First-principles data

Crystal  Symmetry  System  Method  Binding energy of one added N atom [eV]  Volume that one added N atom takes up [Å³]  Change of the cell's net moment with one N atom added [μB]
Ga2BiP  I-42d, #122  N_i  r²SCAN+rVV10  -1.53  13.7  1